Calculated properties

## Y3OsO7 (space group Cmcm, #63)
DFT (r2SCAN) results
unit cell volume: 571.6 Å³
number of atoms in the cell: 44
volume per atom: 12.99 Å³

## In4AlN3Sb2 (space group Cm, #8)
DFT (r2SCAN) results
unit cell volume (Z = 2): 420.5 Å³

## BaSr4Ta4O15 (space group P3m1, #156)
hybrid DFT (HSE06) results
unit cell volume: 326.6 Å³
number of atoms in the cell: 24

## Cd4S2TeSe (space group Pm)
DFT (r2SCAN) results
unit cell volume: 228.0 Å³
number of formula units Z: 1

## Cs5GdO4 (space group Cmc21, #36)
DFT (r2SCAN) results
unit cell volume (Z = 4): 1184 Å³

## BaFeRhSi9 (space group C2/c, #15)
DFT (PBE) results
unit cell volume (48 atoms): 812.2 Å³
volume per atom: 16.92 Å³

## WHfS4 (space group P-6m2, #187)
rVV10 results
unit cell volume (6 atoms): 122.6 Å³

## Hg5Cl4 (space group C2/m)
r2SCAN+rVV10 results
unit cell volume (Z = 2): 478.4 Å³
volume per atom: 26.58 Å³

## BaAc2O4 (space group Cmcm, #63)
DFT (r2SCAN) results
unit cell volume: 558.9 Å³
number of atoms in the cell: 28

## Rb2KNa3F6 (space group C2, #5)
DFT (r2SCAN) results
unit cell volume (24 atoms): 414.4 Å³

## GeSnO4 (space group P-6m2)
rigid-ion Morse (force field) results
unit cell volume (12 atoms): 296.1 Å³

## Th2TeSe (space group P4/mmm, #123)
DFT (r2SCAN) results
unit cell volume: 106.9 Å³
number of formula units Z: 1